Computed values

| crystal | symmetry | system | theory | average volume per atom [Å^3/atom] |
|---|---|---|---|---|
| MoAu5 | P-62m | +1% biaxial strain in the (0001) plane | r²SCAN | 17 |